First-principles data

r2SCAN+U predicts that NaNi3O6 in C2/m has a cell volume V of 229.8 Å³ and a number of formula units Z of 2.
r²SCAN gives InGeSi in I41md a cell volume V (Z = 4) of 304.4 Å³.
PBEsol gives HfTi3Mo2Ge4 in Amm2 a cell volume V of 315.6 Å³ and a number of formula units Z of 2.
PBEsol predicts that hcp indium metal in P63/mmc has a cell volume V of 51.47 Å³, a number of atoms in the cell of 2 and a volume per atom of 25.74 Å³.
r²SCAN gives Li2CuVO4 in Pmn21 a cell volume V (Z = 2) of 172.5 Å³.
PBEsol predicts that InGa2AuAs4 in Pmm2 has a cell volume V (8 atoms) of 193.6 Å³.
r2SCANh predicts that LiYPo2 in R-3m has a cell volume V (hexagonal axes) of 370.2 Å³, a number of formula units Z of 3 and a volume per atom of 30.85 Å³.
MACE-MPA-0 (machine-learned potential) predicts that SrGaN in P4/nmm has a cell volume V (Z = 2) of 115.8 Å³ and a volume per atom of 19.29 Å³.
r²SCAN predicts that Dy11In6Si4 in I4/mmm has a cell volume V of 2113 Å³ and a number of formula units Z of 4.
SevenNet-0 (machine-learned potential) predicts that gamma-manganese(IV) oxide in C2/m (remark: not the ground state) has a cell volume V of 186.8 Å³ and a number of atoms in the cell of 18.
LDA predicts that BaSrTa2O6 in P4/mmm has a cell volume V of 129.8 Å³ and a number of atoms in the cell of 10.
PBE predicts that Ti5CoSb2 in I4/mcm has a cell volume V (Z = 4) of 556.8 Å³.
r2SCAN+rVV10 predicts that SmRhO3 in P21/m has a cell volume V of 465.6 Å³ and a number of formula units Z of 8.
HSE06 gives ZnY2GeO6 in R-3 a cell volume V (hexagonal axes, 30 atoms) of 335.4 Å³.
mBEEF gives VW in Cmmm a cell volume V of 57.28 Å³ and a number of atoms in the cell of 4.
PBEsol predicts that Zr2Ga in I4/mcm has a cell volume V (Z = 4) of 236.5 Å³ and a volume per atom of 19.71 Å³.
revPBE+D3(BJ) gives CdHgSSe in R3m a cell volume V (hexagonal axes, 12 atoms) of 324.7 Å³.
PBE gives Ca2BC2 in I4/mmm a cell volume V (10 atoms) of 155.5 Å³ and a volume per atom of 15.55 Å³.
PET-MAD-S 1.6 (machine-learned potential) gives Sc6S2OSe6 in Imm2 a cell volume V of 923.4 Å³ and a number of formula units Z of 2.
PBEsol gives PdCo4 in C2/m a cell volume V (Z = 2) of 113.7 Å³.
PBEsol gives Ti3Co2NiSi3 in Amm2 a cell volume V (18 atoms) of 227.5 Å³ and a volume per atom of 12.64 Å³.
Stillinger-Weber (force field) gives Zn6S5Se in C2 a cell volume V (Z = 2) of 490.8 Å³.
PBEsol+D3(BJ) gives C15 CaAl2 in Fd-3m a cell volume V (Z = 8) of 480.4 Å³ and a volume per atom of 20.02 Å³.
r²SCAN gives Hf6Zr3N in P63/mcm a cell volume V (Z = 2) of 415.6 Å³ and a volume per atom of 20.78 Å³.